Computed values

With r²SCAN+rVV10, we obtain for monolayer antimonene supported on TiN(100) an unrelaxed W_sep of 0.609 J m⁻², an interlayer distance of 3.09 Å, a contact work function of 2.822 eV and a sheet-induced vacuum level shift of 0.920 eV.